DFT results

r2SCAN+U gives columbite cobalt(II) niobate a mean Bader basin volume (Co) of 9.0 Å³, a mean Bader basin volume (Nb) of 9.2 Å³ and a mean Bader basin volume (O) of 12.5 Å³. r2SCAN + SOC gives rhombohedral InSbSe₂ (R3̄m) (remark: The undoped crystal's own electrons and holes change the coefficient by 10 μV/K or more up to 10²⁰ per cm³ at 300 K, up to 10²⁰ at 600 K and up to 10²⁰ at 900 K, and the second set's often at heavier doping and lower temperature too. Those values hang on the overlap, and on giving electrons and holes the same relaxation time. r2SCAN can close a real gap. HSE06 gives these bands no gap) a undoped Seebeck coefficient with scattering by density of states (300 K) of 22 μV/K, a undoped Seebeck coefficient with scattering by density of states (600 K) of 18 μV/K and a undoped Seebeck coefficient with scattering by density of states (900 K) of 17 μV/K. PBEsol gives tetragonal ReCa₂O₄ (I4/mmm) (on the lattice of Ca2MnO4) a density of states within about 0.2 eV of the Fermi level of 0.224 states/eV per atom. HSE06 + SOC gives rhombohedral HgAsP (R3m) a undoped conductivity over relaxation time (a, 600 K) of 0.015 ×10¹⁸ per Ω m s, a undoped conductivity over relaxation time (a, 900 K) of 0.25 ×10¹⁸ per Ω m s, a undoped conductivity over relaxation time (c, 600 K) of 0.023 ×10¹⁸ per Ω m s and a undoped conductivity over relaxation time (c, 900 K) of 0.40 ×10¹⁸ per Ω m s.